Computed values

We ran r²SCAN on Ba2ThS4 in Pbam and found that its unit cell volume is 432.3 Å³ and its number of atoms in the cell is 14.

When CaPb2O2Cl2 in C2/m is calculated with vdW-DF2, the unit cell volume (Z = 2) is 351.9 Å³.

When ordered Zn0.25Hg0.75S0.25Se0.25Te0.5 in Cm is calculated with r²SCAN, the unit cell volume (16 atoms) is 474.0 Å³ and the volume per atom is 29.63 Å³.

When RbPbTlBr6 in P312 is calculated with r²SCAN, the unit cell volume is 363.6 Å³ and the number of formula units Z is 1.

We ran MACE-MPA-0 (machine-learned potential) on YSn3 in I4/mmm and found that its unit cell volume is 861.9 Å³ and its number of atoms in the cell is 32.

When Mo2CrTiN4 in P-3m1 is calculated with HSE12s, the unit cell volume (8 atoms) is 74.77 Å³ and the volume per atom is 9.347 Å³.

We ran r²SCAN on Ba3N in Cmme and found that its unit cell volume (16 atoms) is 707.6 Å³.

When Y2SnMoO8 in I-4 is calculated with HSE06, the unit cell volume is 298.8 Å³ and the number of formula units Z is 2.

When HfTa2B6 in P6/mmm is calculated with PBEsol, the unit cell volume (9 atoms) is 83.07 Å³.

When TaVCo4Mo2 in P-4m2 is calculated with PBEsol, the unit cell volume is 100.4 Å³ and the number of atoms in the cell is 8.

When La3Li2Sn2 in Immm is calculated with PBEsol, the unit cell volume is 396.1 Å³ and the number of atoms in the cell is 14.

When FePt5 in P-62m is calculated with r²SCAN+rVV10, the unit cell volume (Z = 1) is 88.82 Å³ and the volume per atom is 14.80 Å³.

When Nb3ZnMg2 in P4/mmm is calculated with PET-OMat-S (machine-learned potential), the unit cell volume is 108.9 Å³ and the number of formula units Z is 1.

We ran PBEsol on AlInO3 in R32 and found that its unit cell volume (hexagonal axes) is 317.7 Å³ and its number of atoms in the cell is 30.

We ran PET-OMAD-S (machine-learned potential) on CaMgAg5 in I-4m2 and found that its unit cell volume is 267.6 Å³ and its number of atoms in the cell is 14.

When C12H12N2OS in P21 is calculated with r²SCAN+rVV10, the unit cell volume is 533.7 Å³ and the number of formula units Z is 2.